[r2SCAN+rVV10] orthorhombic SnGe2Se2S (Cmc21): energy above hull = 173 meV/atom, cohesive energy = 3.51 eV/atom, density = 3.94 g/cm³, formation energy with spin-orbit coupling = -0.163 eV/atom
[r²SCAN] smithsonite (ZnCO3) (R-3c): energy above hull = 0.0 meV/atom, cohesive energy = 5.10 eV/atom, density = 4.46 g/cm³ [measured: density 4.43 g/cm³ (smithsonite, X-ray density)]